Calculated properties

Within r²SCAN, A15 PtMo3 (space group #223) is found to have an orientation-averaged linear thermal expansion coefficient αL(300 K) of 7.194 ppm/°C, a Grüneisen coefficient at a temperature of 300 K of 2.362, a Cp (300 K) of 98.80 J/(mol K) and an entropy at 298.15 K of 140.08 J/(mol K). Within PBEsol, GaCuTeSe (space group #9) is found to have an orientation-averaged linear thermal expansion coefficient αL(300 K) of 7.896 ppm/°C, a Grüneisen coefficient at a temperature of 300 K of 0.904, a Cp (300 K) of 95.80 J/(mol K) and an entropy at 298.15 K of 153.32 J/(mol K). chalcopyrite silver gallium selenide (AgGaSe2) (space group #122) was studied in PET-OMAD-S (machine-learned potential), where its orientation-averaged linear thermal expansion coefficient αL(300 K) equals 7.134 ppm/°C, its Grüneisen coefficient at a temperature of 300 K equals 0.743, its Cp (300 K) equals 95.80 J/(mol K) and its entropy at 298.15 K equals 165.04 J/(mol K). When it is measured, the linear thermal expansion coefficient is 6.5 10⁻⁶/K (chalcopyrite, 301 K, average over axes, X-ray powder diffraction) and the standard entropy is 159.6 J/(mol K) (298 K, EMF). Within PBEsol, the zirconium aluminum boride Zr2AlB6 (space group #166) is found to have an orientation-averaged linear thermal expansion coefficient αL(300 K) of 6.180 ppm/°C, a Grüneisen coefficient at a temperature of 300 K of 1.514, a Cp (300 K) of 146.70 J/(mol K) and an entropy at 298.15 K of 112.23 J/(mol K). Within PET-OMAD-S (machine-learned potential), rocksalt scandium phosphide (ScP) (space group #225) is found to have an orientation-averaged linear thermal expansion coefficient αL(300 K) of 11.67 ppm/°C, a Grüneisen coefficient at a temperature of 300 K of 1.709, a Cp (300 K) of 44.88 J/(mol K) and an entropy at 298.15 K of 46.30 J/(mol K). Within r²SCAN, M'-LuTaO4 (space group P2/c) is found to have an orientation-averaged linear thermal expansion coefficient αL(300 K) of 9.700 ppm/°C, a Grüneisen coefficient at a temperature of 300 K of 1.476, a Cp (300 K) of 114.78 J/(mol K) and an entropy at 298.15 K of 119.64 J/(mol K). the indium gallium telluride InGaTe5 (space group #82) was studied in PET-OMAD-S (machine-learned potential), where its orientation-averaged linear thermal expansion coefficient αL(300 K) equals 7.785 ppm/°C, its CTE perpendicular to c at room temperature equals 3.817 ppm/°C, its linear thermal expansivity along c at room temperature equals 15.72 ppm/°C, its Grüneisen coefficient at a temperature of 300 K equals 0.424, its Cp (300 K) equals 170.59 J/(mol K) and its entropy at 298.15 K equals 320.46 J/(mol K). Within r²SCAN, Mg2PN3 (space group #36) is found to have an orientation-averaged linear thermal expansion coefficient αL(300 K) of 4.645 ppm/°C, a Grüneisen coefficient at a temperature of 300 K of 0.934, a Cp (300 K) of 94.32 J/(mol K) and an entropy at 298.15 K of 71.16 J/(mol K).